{"compound": "TiCoIrAl", "space_group": "F-43m, cubic", "method": "r2SCAN", "dNN(Co–Al) [Å]": 2.59, "dNN(Ti–Co) [Å]": 2.59, "dNN(Ti–Ir) [Å]": 2.59}
{"compound": "C6H14CuN2O6", "space_group": "P21", "method": "r²SCAN+rVV10", "average copper spin moment with its induced spin polarisation included [μ_B]": 1}
{"compound": "K3PaSe4", "space_group": "Cmmm", "method": "r²SCAN+rVV10", "calculated direct band gap with SOC [eV]": 1.32}
{"compound": "Ta5CrMn4", "space_group": "P4/mmm, tetragonal", "method": "r2SCAN", "plasma frequency [eV]": 4.28, "Fermi velocity vF (rms) [×10⁵ m/s]": 5.59, "interconnect figure of merit ρλ [×10⁻¹⁶ Ω m²]": 15.9, "ωp,min [eV]": 3.81, "highest plasma frequency ωp in any direction [eV]": 4.49, "ρ × λ (best axis) [×10⁻¹⁶ Ω m²]": 14.3}
{"compound": "Na5Y4Si4O16F", "space_group": "I-4, tetragonal", "method": "r2SCAN", "occupation n_2p per F atom": 5.6, "centroid of the occupied F 2p PDOS (E_VBM = 0) [eV]": -3.26}
{"compound": "SrGeNb2O8", "space_group": "C2/m, monoclinic", "system": "biaxial ε∥ = -3%, (001) plane", "method": "SOGGA11-X", "calculated min. direct gap [eV]": 8.046}
{"compound": "Mg4TeSe3", "space_group": "R3m", "system": "interstitial Mg, in the growth that favours it most", "method": "r²SCAN+rVV10 with HSE06 band edges", "remark": "further charges may be stable", "charge-state +2 formation energy (EF at the VB maximum) [eV]": -1.78}
{"compound": "Na2Se2O7", "space_group": "P-1", "system": "at 300 K", "method": "r2SCAN", "single-grain lattice thermal conductivity κl (a axis, 100 nm grain) [W/(m K)]": 0.76, "lattice thermal conductivity κL of an individual 100 nm crystallite along the c axis [W/(m K)]": 0.91}
{"compound": "CaZnSb2", "space_group": "Pnma", "method": "r²SCAN+rVV10", "density of states at the Fermi level [per eV per atom]": 0.070}
{"compound": "Rb2HgGeSe4", "space_group": "I-42m, tetragonal", "system": "(001) face, film 17.3 angstroms in thickness", "method": "LDA", "remark": "doubtful: it includes the strain energy of another functional's geometry", "γ_surf [J m⁻²]": 0.70}
{"compound": "NaFeI4", "space_group": "I-4, tetragonal", "method": "PBEsol+U", "largest on-site spin moment [μ_B]": 3.825}
{"compound": "C4H4Li2O6", "space_group": "Cc, monoclinic", "method": "r²SCAN and r²SCAN+rVV10", "electronic part of the relative permittivity (εel)": 2.43, "ε_ion": 1.68, "RI": 1.56, "birefringence δ": 0.112, "sub-bandgap reflectance": 0.048, "electronic part of the polarisability (αel) [Å³ per formula unit]": 11.1}
{"compound": "La4PtTe2S", "space_group": "P2/m", "system": "(100) surface, ending in half a plane of TeS over La", "method": "r²SCAN+rVV10", "workfunction [eV]": 4.17}
{"compound": "Li5La5Si4N12", "space_group": "P-4b2, tetragonal", "system": "phosphorus-for-silicon substitution (PSi), Δμ at the growth limit of lowest defect ΔHf", "method": "r²SCAN with HSE06 band edges", "charge-state +1 formation energy (EF at the VB maximum) [eV]": -2.29, "charge-state 0 formation energy (EF at the VB maximum) [eV]": 1.19, "charge-state -1 formation energy (EF at the VB maximum) [eV]": 5.13}
{"compound": "AuSbAs2", "space_group": "I-42d", "method": "WC", "calculated VBM–CBM gap [eV]": 0.00}
{"compound": "Zr6AgIn", "space_group": "Pm-3, cubic", "method": "r2SCAN", "cell volume per atom [Å³/atom]": 21.8}